Simulation summary

TaMo2Pt in P42/mmc / DFT-PBEsol / volume of the conventional unit cell (Z = 2): 126.3 Å³ / volume per atom: 15.79 Å³
monoclinic Rb2AgTlF6 in C2/m, #12 / DFT-HSE06 / volume of the conventional unit cell: 375.1 Å³ / number of formula units Z: 2
rhombohedral Pb4CdS5 in R-3m, #166 / DFT-HSE06 / volume of the conventional unit cell (hexagonal axes, 30 atoms): 756.3 Å³
tetragonal V2Ru in I4/mmm, #139 / revTPSS / volume of the conventional unit cell: 78.56 Å³ / number of atoms in the cell: 6 / volume per atom: 13.09 Å³
cubic Nb3Ni20B6 in Fm-3m, #225 / DFT-r2SCAN / volume of the conventional unit cell: 1158 Å³ / number of atoms in the cell: 116
orthorhombic zirconium disulphide in Pca21, #29 / PET-MAD-S 1.6 (machine-learned potential) / volume of the conventional unit cell (Z = 4): 242.9 Å³
triclinic Mo4S6TeSe in P1, #1 / HSE06+D3 / volume of the conventional unit cell: 227.3 Å³ / number of formula units Z: 1
trigonal HfTaMoRe3 in P-3m1, #164 / DFT-r2SCAN / volume of the conventional unit cell: 202.8 Å³ / number of atoms in the cell: 12